First-principles data

- melt-quenched amorphous SiO₂-BaO-Nb₂O₅ (molar ratio 54.2:32.8:13): r2SCAN+rVV10 (remark: a learned potential made the glass) harmonic heat capacity (100 K) 0.211 J/(g K), harmonic heat capacity (150 K) 0.300 J/(g K), harmonic heat capacity (200 K) 0.368 J/(g K), harmonic heat capacity (250 K) 0.423 J/(g K), harmonic heat capacity (300 K) 0.467 J/(g K), harmonic heat capacity (400 K) 0.530 J/(g K)
- melt-quenched amorphous Sb₃₉Te₃₉Ge₂₂: r2SCAN+rVV10 (remark: a learned potential made the glass) harmonic heat capacity (100 K) 0.178 J/(g K), harmonic heat capacity (150 K) 0.199 J/(g K), harmonic heat capacity (200 K) 0.208 J/(g K), harmonic heat capacity (250 K) 0.212 J/(g K), harmonic heat capacity (300 K) 0.214 J/(g K), harmonic heat capacity (400 K) 0.217 J/(g K)
- melt-quenched amorphous Nb₂O₅-Al₂O₃-La₂O₃ (molar ratio 37:35:28): r2SCAN+rVV10 (remark: a learned potential made the glass) harmonic heat capacity (100 K) 0.191 J/(g K), harmonic heat capacity (150 K) 0.287 J/(g K), harmonic heat capacity (200 K) 0.363 J/(g K), harmonic heat capacity (250 K) 0.421 J/(g K), harmonic heat capacity (300 K) 0.465 J/(g K), harmonic heat capacity (400 K) 0.523 J/(g K)
- melt-quenched amorphous HfO₂-TiO₂-Ta₂O₅ (molar ratio 66.3:28.4:5.3): r2SCAN+rVV10 (remark: a learned potential made the glass) harmonic heat capacity (100 K) 0.130 J/(g K), harmonic heat capacity (150 K) 0.197 J/(g K), harmonic heat capacity (200 K) 0.251 J/(g K), harmonic heat capacity (250 K) 0.291 J/(g K), harmonic heat capacity (300 K) 0.321 J/(g K), harmonic heat capacity (400 K) 0.360 J/(g K)
- melt-quenched amorphous ZrO₂-TiO₂ (35 mol% TiO₂, balance ZrO₂): r2SCAN+rVV10 (remark: a learned potential made the glass) harmonic heat capacity (100 K) 0.190 J/(g K), harmonic heat capacity (150 K) 0.307 J/(g K), harmonic heat capacity (200 K) 0.399 J/(g K), harmonic heat capacity (250 K) 0.467 J/(g K), harmonic heat capacity (300 K) 0.516 J/(g K), harmonic heat capacity (400 K) 0.579 J/(g K)
- a-Co₇₅B₁₄Fe₁₁: DFT (r2SCAN) (remark: a learned potential made the glass) harmonic heat capacity (500 K) 0.459 J/(g K), harmonic heat capacity (600 K) 0.465 J/(g K)
- melt-quenched amorphous Te₇₁In₁₂S₁₁Se₆: r2SCAN+rVV10 (remark: a learned potential made the glass; the alloy has partly unmixed) harmonic heat capacity (100 K) 0.178 J/(g K), harmonic heat capacity (150 K) 0.198 J/(g K), harmonic heat capacity (200 K) 0.207 J/(g K), harmonic heat capacity (250 K) 0.212 J/(g K), harmonic heat capacity (300 K) 0.215 J/(g K), harmonic heat capacity (400 K) 0.218 J/(g K)
- amorphous Ti51Bi40Nb9 oxide: r2SCAN+rVV10 (remark: a learned potential made the glass) harmonic heat capacity (100 K) 0.166 J/(g K), harmonic heat capacity (150 K) 0.242 J/(g K), harmonic heat capacity (200 K) 0.300 J/(g K), harmonic heat capacity (250 K) 0.343 J/(g K), harmonic heat capacity (300 K) 0.374 J/(g K), harmonic heat capacity (400 K) 0.413 J/(g K)
- melt-quenched amorphous Al₀.₇₆Zr₀.₂₄O₀.₈₁N₀.₅₄: r2SCAN+rVV10 (remark: a learned potential made the glass) harmonic heat capacity (100 K) 0.187 J/(g K), harmonic heat capacity (150 K) 0.324 J/(g K), harmonic heat capacity (200 K) 0.445 J/(g K), harmonic heat capacity (250 K) 0.543 J/(g K), harmonic heat capacity (300 K) 0.620 J/(g K), harmonic heat capacity (400 K) 0.724 J/(g K)
- melt-quenched amorphous Hf₀.₈₄Lu₀.₁₆O₀.₇₇N₀.₇₇: r2SCAN+rVV10 (remark: a learned potential made the glass) harmonic heat capacity (500 K) 0.282 J/(g K), harmonic heat capacity (600 K) 0.291 J/(g K)
- melt-quenched amorphous SiO₂-CaO (molar ratio 57:43): r2SCAN+rVV10 (remark: a learned potential made the glass) harmonic heat capacity (100 K) 0.294 J/(g K), harmonic heat capacity (150 K) 0.447 J/(g K), harmonic heat capacity (200 K) 0.566 J/(g K), harmonic heat capacity (250 K) 0.659 J/(g K), harmonic heat capacity (300 K) 0.733 J/(g K), harmonic heat capacity (400 K) 0.841 J/(g K)
- melt-quenched amorphous Hf₀.₈₅Sc₀.₁₅O₀.₇₇N₀.₇₇: r2SCAN+rVV10 (remark: a learned potential made the glass) harmonic heat capacity (100 K) 0.114 J/(g K), harmonic heat capacity (150 K) 0.167 J/(g K), harmonic heat capacity (200 K) 0.209 J/(g K), harmonic heat capacity (250 K) 0.240 J/(g K), harmonic heat capacity (300 K) 0.264 J/(g K), harmonic heat capacity (400 K) 0.294 J/(g K)
- melt-quenched amorphous HfO₂-SiO₂-La₂O₃ (molar ratio 72:22.2:5.8): r2SCAN+rVV10 (remark: a learned potential made the glass) harmonic heat capacity (500 K) 0.370 J/(g K), harmonic heat capacity (600 K) 0.384 J/(g K)
- melt-quenched amorphous HfO₁.₀₂N₀.₆₅: r2SCAN+rVV10 (remark: a learned potential made the glass) harmonic heat capacity (500 K) 0.292 J/(g K), harmonic heat capacity (600 K) 0.301 J/(g K)
- melt-quenched amorphous N₂₈Ti₂₈Mg₂₃Cu₂₁: DFT (r2SCAN) (remark: a learned potential made the glass; the alloy has partly unmixed; some cells are partly ordered) harmonic heat capacity (500 K) 0.639 J/(g K), harmonic heat capacity (600 K) 0.653 J/(g K)
- amorphous Co55B22Zr18Sc5: DFT (r2SCAN) (remark: a learned potential made the glass) harmonic heat capacity (100 K) 0.220 J/(g K), harmonic heat capacity (150 K) 0.302 J/(g K), harmonic heat capacity (200 K) 0.352 J/(g K), harmonic heat capacity (250 K) 0.383 J/(g K), harmonic heat capacity (300 K) 0.404 J/(g K), harmonic heat capacity (400 K) 0.428 J/(g K)
- amorphous Ge27Sb25S24Se24: r2SCAN+rVV10 (remark: a learned potential made the glass) harmonic heat capacity (500 K) 0.318 J/(g K), harmonic heat capacity (600 K) 0.320 J/(g K)
- melt-quenched amorphous Al₂O₃-P₂O₅ (molar ratio 71:29): r2SCAN+rVV10 (remark: a learned potential made the glass) harmonic heat capacity (100 K) 0.240 J/(g K), harmonic heat capacity (150 K) 0.401 J/(g K), harmonic heat capacity (200 K) 0.543 J/(g K), harmonic heat capacity (250 K) 0.660 J/(g K), harmonic heat capacity (300 K) 0.756 J/(g K), harmonic heat capacity (400 K) 0.895 J/(g K)
- a-Ni₅₇Fe₃₃B₁₀: DFT (r2SCAN) (remark: a learned potential made the glass) harmonic heat capacity (500 K) 0.452 J/(g K), harmonic heat capacity (600 K) 0.458 J/(g K)
- melt-quenched amorphous SiO₂-BaO-GeO₂-B₂O₃ (molar ratio 52.8:32.1:11.4:3.6): r2SCAN+rVV10 (remark: a learned potential made the glass) harmonic heat capacity (100 K) 0.223 J/(g K), harmonic heat capacity (150 K) 0.311 J/(g K), harmonic heat capacity (200 K) 0.380 J/(g K), harmonic heat capacity (250 K) 0.436 J/(g K), harmonic heat capacity (300 K) 0.482 J/(g K), harmonic heat capacity (400 K) 0.550 J/(g K)
- melt-quenched amorphous Ta₂O₅-ZrO₂ (molar ratio 56.2:43.8): r2SCAN+rVV10 (remark: a learned potential made the glass) harmonic heat capacity (100 K) 0.137 J/(g K), harmonic heat capacity (150 K) 0.203 J/(g K), harmonic heat capacity (200 K) 0.254 J/(g K), harmonic heat capacity (250 K) 0.292 J/(g K), harmonic heat capacity (300 K) 0.321 J/(g K), harmonic heat capacity (400 K) 0.359 J/(g K)
- melt-quenched amorphous Ni₅₄Si₃₄B₁₂: DFT (r2SCAN) (remark: a learned potential made the glass) harmonic heat capacity (500 K) 0.551 J/(g K), harmonic heat capacity (600 K) 0.561 J/(g K)
- a-Fe₆₅P₁₈Sc₁₁C₆: DFT (r2SCAN) (remark: a learned potential made the glass) harmonic heat capacity (100 K) 0.260 J/(g K), harmonic heat capacity (150 K) 0.358 J/(g K), harmonic heat capacity (200 K) 0.413 J/(g K), harmonic heat capacity (250 K) 0.446 J/(g K), harmonic heat capacity (300 K) 0.467 J/(g K), harmonic heat capacity (400 K) 0.490 J/(g K)
- melt-quenched amorphous Te₆₈Se₁₆Ge₁₁Si₅: r2SCAN+rVV10 (remark: a learned potential made the glass) harmonic heat capacity (100 K) 0.178 J/(g K), harmonic heat capacity (150 K) 0.200 J/(g K), harmonic heat capacity (200 K) 0.211 J/(g K), harmonic heat capacity (250 K) 0.217 J/(g K), harmonic heat capacity (300 K) 0.220 J/(g K), harmonic heat capacity (400 K) 0.224 J/(g K)